{"formula": "hexagonal antiperovskite Ba3SbN", "xc": "r²SCAN+rVV10", "cell volume [Å³]": 325.3, "number of formula units Z": 2}